First-principles data

- hexagonal Ca-Ni-Ag compound CaNiAg$_{4}$ (space group P$\bar{6}$m2): r²SCAN density 7.621 g/cm³, mean distance to the nearest neighbour 2.781 Å, lattice constant a 5.499 Å, lattice constant c 4.412 Å, mean distance from the Ag site to its first shell of neighbours 2.734 Å
- monoclinic SnSc$_{2}$Se$_{2}$Te$_{2}$ (space group C2), C2 ordered phase: SevenNet-0+D3(BJ) (machine-learned potential) energy of formation -1.07 eV per atom
- B2 RuAl (space group Pm$\bar{3}$m): PBEsol+DMFT largest lasting moment of a d shell in the paramagnet 0.140 μB, largest instantaneous moment of a d shell 1.408 μB, mass enhancement of the quasiparticles 1.198
- Bi4GeTe6S (space group P-3m1): HSE06 + SOC undoped Seebeck coefficient (600 K) -33 μV/K
- monoclinic RhSbP (space group P2$_{1}$/c): r²SCAN rms displacement at 298 K (P, a) 0.064 Å, rms displacement at 298 K (P, b) 0.062 Å, rms displacement at 298 K (P, c) 0.063 Å
- tetragonal zirconium antimonide (Zr$_{3}$Sb) (space group I$\bar{4}$), (110)-oriented surface: r2SCAN+rVV10 work function 3.46 eV
- Sc5Nb2O12 (space group C2/m), -0.5% biaxial strain in the (100) plane: PBEsol+DMFT largest lasting moment of a d shell in the paramagnet 0.052 μB, largest instantaneous moment of a d shell 1.411 μB, mass enhancement of the quasiparticles 1.097
- orthorhombic ordered La$_{2}$GeS$_{0.5}$Se$_{0.5}$ (space group Imma), ordered, space group Imma, 46% unlike pairs: r²SCAN energy of formation -1.70 eV per atom
- orthorhombic Rh-Cd compound Rh$_{2}$Cd$_{5}$ (space group Pbam): r²SCAN bulk modulus 104 GPa
- orthorhombic BrF$_{5}$ (space group Cmc2$_{1}$): r2SCAN+rVV10 energy above hull 6 meV/atom, cohesive energy 2.02 eV/atom, density 3.39 g/cm³ [observed: density 3.09 g/cm³ (212 K)]
- tetragonal strontium ruthenium boride (SrRu$_{4}$B$_{4}$) (space group P4$_{2}$/n): r²SCAN states at the Fermi level 0.78 per eV per atom
- monoclinic niobium tungsten boride (NbWB) (space group P2$_{1}$/m): TM theoretical band gap 0.00 eV